DFT results

## CrPd12Pt3 [P4/mmm]
r²SCAN results
field gradient's asymmetry (Cr): 0.00

## NbVPt2 [P4/mmm]
r²SCAN results
field gradient's asymmetry (Nb): 0.00
field gradient Vzz (V): 3.20 ×10²¹ V/m²
field gradient's asymmetry (V): 0.00